{"formula": "Ca2Pd3CuSb4", "sg": "P-4m2", "xc": "r2SCAN", "Re(ε) at 633 nm": -3.5, "imaginary part of the dielectric constant at a wavelength of 633 nm": 6.4}
{"formula": "rubidium yttrium nickel chloride (RbYNiCl₆)", "sg": "P312", "xc": "r2SCAN+U+rVV10", "μ_0M_s [T]": 0.087}
{"formula": "intermetallic Fe₄Pt", "sg": "I4/m", "xc": "r2SCAN", "net magnetization [μ_B/atom]": 2.38}
{"formula": "Br4 O12 Pb6 Te4", "sg": "C2/m", "xc": "r2SCAN+SOC", "valence-band spin splitting [meV]": 0.00, "valence-band spin-splitting constant [eV Å]": 0.00, "conduction-band spin splitting [meV]": 0.00, "conduction band spin splitting parameter αc [eV Å]": 0.00}
{"formula": "P4 S3 Y8", "sg": "C2/m", "xc": "r2SCAN", "stiffness matrix element C44 [GPa]": 45.2, "stiffness matrix element C55 [GPa]": 44.4, "stiffness matrix element C66 [GPa]": 43.1, "stiffness matrix element C15 [GPa]": 0.7, "stiffness matrix element C25 [GPa]": 0.8, "stiffness matrix element C35 [GPa]": 0.9}
{"formula": "amorphous Hf46Si30Zr15Y9 oxide", "xc": "r2SCAN with HSE06's shift", "remark": "a learned potential made the glass", "calculated Tauc gap energy ET [eV]": 5.642, "refractive index n at λ = 633 nm": 1.910}
{"formula": "Au", "sg": "I4/mmm", "xc": "r2SCAN", "bare plasma frequency ωpl [eV]": 9.22, "root-mean-square Fermi velocity [×10⁵ m/s]": 14.8, "ρ0λ product [×10⁻¹⁶ Ω m²]": 8.54, "min. plasma freq. [eV]": 9.10, "plasma frequency along the direction where it is highest [eV]": 9.46, "product of resistivity and electron mean free path along the most favourable axis [×10⁻¹⁶ Ω m²]": 7.97, "experiment": "Au (Fm-3m): plasma energy 8.83 eV (optical constants)"}
{"formula": "TaMo2O6", "sg": "P42/mnm", "xc": "r2SCAN", "density [g/cm^3]": 7.50, "E_compound − E_competing phases [meV per atom]": 56, "atomization energy per atom [eV per atom]": 6.41}